DFT (r2SCAN) run on Ag2Ga2GeO6 (space group C2/m), at 6 GPa finished: lowest zone-center optical phonon frequency (negative if imaginary) = 48.54 cm⁻¹